First-principles data

formula  symmetry  system  method  remark  result
HgIn4P4S  R3m  P on S's site  DD-RSH-CAM  -  ε(+1/−1) − Ev 0.32 eV; Ec − ε(+1/−1) 0.92 eV
Ti4Sn2CN  P-3m1  -  r²SCAN  -  average volume per atom 14.7 Å³ per atom
Sn2SeI2  R-3m  -  r2SCAN + spin-orbit coupling  -  valence-band spin splitting Δv 0.00 meV; spin-splitting coefficient αVB 0.00 eV Å; energy separation of the spin-split conduction bands 0.00 meV; conduction-band spin-splitting coefficient α 0.00 eV Å
Bi₁₄O₃₆Se₅  C2  -  r²SCAN  signs depend on the cell's orientation  second-order NLO tensor element d23 -1.03 pm/V; second-order NLO tensor element d22 -0.96 pm/V; second-order NLO tensor element d14 -0.57 pm/V; second-order NLO tensor element d16 -0.05 pm/V
Zn₄RhIrSr₂  Amm2  on the lattice of Ca2IrRhZn4  HSE06  -  N(E) within ~0.2 eV of EF 0.421 states/eV per atom
Sn₂MoS₄Se₂  C2/m  -  r2SCAN+rVV10  -  a 19.48 Å; b-axis lattice constant 3.595 Å; lattice parameter c 5.899 Å; mass density 4.981 g cm⁻³; nearest-neighbor distance averaged over all atoms 2.536 Å; β (conventional cell) 90.75 degrees
Hg₈Ca  I4/mmm  -  derived from VASP (r2SCAN) and from the RPA on formation and cohesion (on r2SCAN's orbitals)  -  unsigned error in the DFT E_form relative to RPA 0.018 eV per atom
RuScP  P6̄2m  -  r²SCAN  -  elastic tensor component C11 340 GPa; elastic tensor component C12 107 GPa; elastic tensor component C13 118 GPa; elastic tensor component C33 311 GPa; elastic tensor component C44 108 GPa
ordered Nb₃In₀.₂₅Al₀.₇₅  Pmmm  -  r²SCAN  -  N(E) within ~0.4 eV of EF 1.128 states/eV per atom
ordered Mg₀.₅Zn₀.₅O  R3̄m  n-type carriers  HSE06 + spin-orbit coupling  -  peak thermoelectric power factor per relaxation time at room temperature 2.3 ×10¹⁰ W/(m K² s); peak thermoelectric power factor per relaxation time at 600 K 6.3 ×10¹⁰ W/(m K² s); peak thermoelectric power factor per relaxation time at 900 K 11 ×10¹⁰ W/(m K² s)
Sc₈C₃OSe₄  R3̄m  -  r²SCAN  -  L* (CIELAB colour) 66; CIE a* -5; CIE 1976 b* coordinate 2; CIELAB chroma C* 5
Sr2Ti2As2OF2  I4/mmm  -  HSE06  -  calculated lowest direct bandgap 0.69 eV
RbCN  Pmmn  -  AK13  -  ε∞ (isotropic average) 1.855; polarization-averaged long-wavelength refractive index 1.362
TiCo  Pm-3m  -2% biaxial strain in the (110) plane  PBEsol+SOC  -  net magnetization 0.30 μ_B/atom
Ti5ZnGa3  P63/mcm  -  r²SCAN  -  number of 4p electrons per gallium atom in filled states 2.7; DOS-weighted average of E − EF over occupied Ga 4p states -2.40 eV
Ga₃NiCa₃Ge₂  P6̄2m  -  r²SCAN  -  average net Bader charge per Ca atom 1.33 e; average net Bader charge per Ni atom -0.73 e; average net Bader charge per Ga atom -0.21 e; average net Bader charge per Ge atom -1.32 e